DFT results

According to HSE06 hybrid DFT, Rb2PtSe2 in Immm has a theoretical minimum direct band gap of 2.69 eV.